Computed values

[PBEsol+DMFT] GaFeMn2, slab model of the (110) surface, t ≈ 8 Å, outermost Ga atoms replaced with Sn: theoretical band gap Eg = 0.00 eV
[r2SCAN meta-GGA] AgCoTi2 (#123): imaginary part of the interband dielectric function at 3 eV = 17, imaginary part of the interband dielectric function at 5 eV = 8.8
[HSE06+D3] monoclinic W18O49: formation enthalpy = -2.01 eV/atom [experimental value: formation enthalpy -13800 kJ/mol (monoclinic)]
[DFT (PBEsol)] In3Sc3BN7 (#160): formation enthalpy = -0.54 eV/atom